Computed values

With DFT-r2SCAN, we obtain for FeGaMo2N (P4/mmm) a N(EF) of 0.49 per eV per atom.